First-principles data

Within DFT-PBEsol, Cu<sub>2</sub>LuO<sub>4</sub> (#88) is found to have a cell volume (Z = 4) of 291.2 Å³ and a volume per atom of 10.40 Å³. Within DFT-PBE, TiHfPb<sub>2</sub>O<sub>6</sub> (#87) is found to have a cell volume of 264.3 Å³, a number of formula units Z of 2 and a volume per atom of 13.21 Å³.